Calculated properties

NiSi(011)/NiSi2(111) interface | r2SCAN+rVV10 | work of separation: 2.47 J/m² | shortest distance across: 2.30 Å | contact potential: 0.10 eV
Co(0001) on Ni2Si(101) (Co2Si structure) | r2SCAN+rVV10 (remark: this method failed its lab check) | work of separation: 4.00 J/m² | work of adhesion (at most twice the metal's surface energy): 4.00 J/m² | contact angle: 55 degrees
Cu2HgGeS4(001)/Sb2Se3(100) interface | r2SCAN+rVV10 | work of separation: 0.319 J/m² | shortest distance across: 2.47 Å | interface dipole: 0.429 eV
Na(100)/ScRh3(100) interface | r2SCAN+rVV10 | work of separation: 1.81 J/m² | shortest distance across: 2.81 Å | contact potential: -2.27 eV